Sc5InN6 in P4/mmm, no. 123, -3% biaxial strain parallel to (001) by r2SCAN → strain perpendicular to the (001) plane 2.033 %